Ti3MnAl2 (Cmmm) was studied in r2SCAN, where its calculated bandgap energy equals 0.00 eV. the lutetium nickel selenide LuNi6Se8 (Fm-3m, cubic) was studied in r2SCAN-L, where its calculated bandgap energy equals 0.00 eV. Within HSE06, the cerium neptunium nitride Ce5NpN6 (C2/m, monoclinic) is found to have a calculated bandgap energy of 0.00 eV. Li2YAsO (P4/mmm, tetragonal) was studied in r2SCAN, where its calculated bandgap energy equals 0.27 eV. Experiment gives W2C (orthorhombic, Pbcn) a band gap of 0 eV (metallic, no gap). alpha-W2C (P-3m1, trigonal) was studied in LAK, where its calculated bandgap energy equals 0.00 eV. AgCuCdGeSe4 (I-4) was studied in r2SCAN, where its calculated bandgap energy equals 0.11 eV. the iron fluoride FeF2 (Pbca, orthorhombic) was studied in HSE06, where its calculated bandgap energy equals 3.71 eV. Within HSE06, the potassium lithium neptunium telluride K2Li2NpTe4 (C2/m, monoclinic) is found to have a calculated bandgap energy of 1.44 eV. Within HSE06, CsTlGeSeS2 (C2/m, monoclinic) is found to have a calculated bandgap energy of 2.48 eV. Within HSE06, the lanthanum tin oxide La3SnO6 (R-3, rhombohedral) is found to have a calculated bandgap energy of 3.31 eV. Within HSE06, Sr9La6Al6Re2Tc2O35 (C2/m, monoclinic) is found to have a calculated bandgap energy of 2.39 eV. the lithium barium calcium arsenide Li2BaCaAs2 (P-3m1, trigonal) was studied in r2SCANh, where its calculated bandgap energy equals 1.36 eV.